Calculations on electrons in Hg3Se2Te [Cc, monoclinic] with HSE06 with spin–orbit coupling yield a highest power factor normalised by the relaxation time at 300 K of 0.75 ×10¹⁰ W/(m K² s), a highest power factor normalised by the relaxation time at 600 K of 2.2 ×10¹⁰ W/(m K² s) and a highest power factor normalised by the relaxation time at 900 K of 4.3 ×10¹⁰ W/(m K² s).
With HSE06 with spin–orbit coupling, we obtain for electrons in Cu3SbS3 [P212121] a highest power factor normalised by the relaxation time at 300 K of 14 ×10¹⁰ W/(m K² s), a highest power factor normalised by the relaxation time at 600 K of 29 ×10¹⁰ W/(m K² s) and a highest power factor normalised by the relaxation time at 900 K of 39 ×10¹⁰ W/(m K² s).